Computed values

FeTlO3 in R-3; DFT-PBEsol (remark: doubtful: it relaxed to a cell whose proportions differ from the given one's by over 8%); reflectance at 589 nm: 35.24 %; refractive index at 589 nm: 2.576; extinction coefficient at 589 nm: 1.768; refractive index at 193 nm: 1.491; extinction coefficient at 193 nm: 1.538
tantalum cobalt silicide TaCoSi in P4$_2$/mmc; DFT-PBEsol; reflectance at 589 nm: 49.71 %; refractive index at 589 nm: 4.228; extinction coefficient at 589 nm: 2.509; refractive index at 193 nm: 1.533; extinction coefficient at 193 nm: 2.911
Cu4CdHgBr8 in Amm2; DFT-r2SCAN; reflectance at 589 nm: 12.49 %; refractive index at 589 nm: 1.958; extinction coefficient at 589 nm: 0.448; refractive index at 193 nm: 1.964; extinction coefficient at 193 nm: 0.572
silver gallium oxide AgGaO$_2$ in Pna2$_1$; DFT-PBEsol; reflectance at 589 nm: 15.64 %; refractive index at 589 nm: 2.224; extinction coefficient at 589 nm: 0.388; refractive index at 193 nm: 1.909; extinction coefficient at 193 nm: 0.731
Au-Zn compound Au$_3$Zn in Immm; DFT-PBEsol; reflectance at 589 nm: 74.86 %; refractive index at 589 nm: 1.228; extinction coefficient at 589 nm: 3.818; refractive index at 193 nm: 1.431; extinction coefficient at 193 nm: 1.629
HCl in Fm$\bar{3}$m, at 1.5 GPa; r2SCAN-L; reflectance at 589 nm: 38.24 %; refractive index at 589 nm: 3.743; extinction coefficient at 589 nm: 1.322; refractive index at 193 nm: 0.090; extinction coefficient at 193 nm: 1.017
sodium zinc tin sulfide Na$_2$ZnSnS$_4$ in I$\bar{4}$2m; DFT-HSE06; reflectance at 589 nm: 13.88 %; refractive index at 589 nm: 2.188; extinction coefficient at 589 nm: 0.000; refractive index at 193 nm: 2.472; extinction coefficient at 193 nm: 1.276
In3PAsSb in Pm, -2.4% uniaxial strain along [100]; DFT-PBEsol; reflectance at 589 nm: 40.57 %; refractive index at 589 nm: 3.915; refractive index at 193 nm: 0.884; extinction coefficient at 193 nm: 2.244
Ta3Ru in P4/mmm; DFT-r2SCAN; reflectance at 589 nm: 54.94 %; refractive index at 589 nm: 3.452; refractive index at 193 nm: 1.711
lead mercury telluride Pb$_3$HgTe$_4$ in P4/mmm, at 8 GPa; SCAN; reflectance at 589 nm: 68.37 %; extinction coefficient at 589 nm: 5.068; refractive index at 193 nm: 1.153; extinction coefficient at 193 nm: 1.500
Pt-Cd compound Pt$_5$Cd in Cmmm; DFT-PBEsol; reflectance at 589 nm: 70.06 %; refractive index at 589 nm: 2.211; extinction coefficient at 193 nm: 1.611
yttrium indium copper telluride YInCu$_2$Te$_4$ in P2/m; DFT-PBEsol; reflectance at 589 nm: 42.95 %; refractive index at 589 nm: 4.108; extinction coefficient at 589 nm: 1.646; refractive index at 193 nm: 1.324; extinction coefficient at 193 nm: 2.082